Compound & Symmetry & Case & Method & Remark & Result \\
\hline
YAl₃N₄ & Cm, #8 & manganese substitutional on yttrium, Δμ at the growth limit of lowest defect ΔHf & r2SCAN with HSE06 band edges & Its formation energy is below zero at every Fermi level, so either the crystal takes up this defect in bulk, or a competing phase that would limit it isn't listed & defect formation energy at the valence band maximum (q = +3) -3.23 eV; defect formation energy at the valence band maximum (q = +2) -4.01 eV; defect formation energy at the valence band maximum (q = +1) -2.91 eV \\
Zn₄P₆ON₁₂ & I4̄3m, #217 & V(Zn) center, Δμ from equilibrium with the host's decomposition products & r2SCAN with HSE06 band edges & - & defect formation energy at the valence band maximum (q = +2) 4.14 eV; defect formation energy at the valence band maximum (q = +1) 5.38 eV; defect formation energy at the valence band maximum (q = -1) 6.15 eV; defect formation energy at the valence band maximum (q = -2) 7.67 eV \\
SrCaSi & Pnma, #62 & La(Sr) center, in the growth regime where the defect forms most readily & r2SCAN with HSE06 band edges & - & defect formation energy at the valence band maximum (q = +1) -0.41 eV; defect formation energy at the valence band maximum (q = 0) 0.44 eV \\
Cu₂CdGeSe₂S₂ & Fmm2, #42 & V(S) center, in the growth regime where the defect forms most readily & r2SCAN with HSE06 band edges & further charges may be stable & defect formation energy at the valence band maximum (q = 0) 1.47 eV \\
Ca5Ga6O14 & Cmc21 & Cl on O's site, site 8b at 0.16 0.15 0.91, in the growth that favours it most & r2SCAN with HSE06 band edges & - & defect formation energy at the valence band maximum (q = +1) -2.25 eV; defect formation energy at the valence band maximum (q = -1) 6.63 eV \\
Mg₂CdZnS₄ & I4̄2m, #121 & V(Zn) center, in the growth regime where the defect forms most readily & r2SCAN with HSE06 band edges & further charges may be stable & defect formation energy at the valence band maximum (q = +4) 1.43 eV; defect formation energy at the valence band maximum (q = +3) 1.19 eV; defect formation energy at the valence band maximum (q = +2) 1.21 eV; defect formation energy at the valence band maximum (q = 0) 2.85 eV; defect formation energy at the valence band maximum (q = -1) 3.82 eV; defect formation energy at the valence band maximum (q = -2) 5.77 eV \\
3R-WS₂ & R3m, #160 & Re(W) center, in the growth regime where the defect forms most readily & r2SCAN+rVV10 with HSE06 band edges & - & defect formation energy at the valence band maximum (q = +1) 0.04 eV; defect formation energy at the valence band maximum (q = 0) 1.12 eV; defect formation energy at the valence band maximum (q = -1) 2.51 eV \\
Sn(PF6)F & P1 & Cl on F's site, site 1a at 0.54 0.92 0.87, in the growth that favours it most & r2SCAN+rVV10 with HSE06 band edges & - & defect formation energy at the valence band maximum (q = +2) -2.41 eV; defect formation energy at the valence band maximum (q = +1) -1.39 eV; defect formation energy at the valence band maximum (q = 0) 0.52 eV \\
Er₃CuSnS₇ & P6₃, #173 & Sb(Sn) center, in the growth regime where the defect forms most readily & r2SCAN with HSE06 band edges & - & defect formation energy at the valence band maximum (q = +1) -0.27 eV; defect formation energy at the valence band maximum (q = 0) 0.97 eV; defect formation energy at the valence band maximum (q = -1) 2.35 eV \\
Ca₃SiO & Imma, #74 & Si(O) center, in the growth regime where the defect forms most readily & r2SCAN with HSE06 band edges & further charges may be stable & defect formation energy at the valence band maximum (q = +2) 3.92 eV; defect formation energy at the valence band maximum (q = +1) 3.84 eV; defect formation energy at the valence band maximum (q = 0) 4.07 eV; defect formation energy at the valence band maximum (q = -1) 4.21 eV; defect formation energy at the valence band maximum (q = -2) 4.75 eV \\
Al2S3 & I41/amd & Tm on Al's site, site 16h at 0 0.02 0.67, in the growth that favours it most & r2SCAN with HSE06 band edges & - & defect formation energy at the valence band maximum (q = 0) 0.81 eV \\
MgB₁₂C₂ & Imma, #74 & V(Mg) center, in the growth regime where the defect forms most readily & r2SCAN with HSE06 band edges & - & defect formation energy at the valence band maximum (q = -2) 3.37 eV \\
ZnInGaO₄ & R3m, #160 & Sc(Zn) center, in the growth regime where the defect forms most readily & r2SCAN with HSE06 band edges & further charges may be stable & defect formation energy at the valence band maximum (q = +1) -2.59 eV; defect formation energy at the valence band maximum (q = 0) 0.39 eV \\
Mg₂ZnO₃ & Cmc2₁, #36 & Li(Mg) center, in the growth regime where the defect forms most readily & r2SCAN with HSE06 band edges & further charges may be stable & defect formation energy at the valence band maximum (q = +1) 1.92 eV; defect formation energy at the valence band maximum (q = 0) 1.31 eV; defect formation energy at the valence band maximum (q = -1) 2.83 eV \\
Zr₂ON₂ & P1, #1 & Oᵢ center, in the growth regime where the defect forms most readily & r2SCAN with HSE06 band edges & further charges may be stable & defect formation energy at the valence band maximum (q = -2) 5.00 eV \\
brookite (TiO₂) & - & V(Ti) center, in the growth regime where the defect forms most readily & r2SCAN with HSE06 band edges & - & defect formation energy at the valence band maximum (q = +4) 2.07 eV; defect formation energy at the valence band maximum (q = +3) 2.82 eV; defect formation energy at the valence band maximum (q = +1) 4.70 eV; defect formation energy at the valence band maximum (q = 0) 6.16 eV; defect formation energy at the valence band maximum (q = -1) 7.45 eV; defect formation energy at the valence band maximum (q = -4) 11.60 eV \\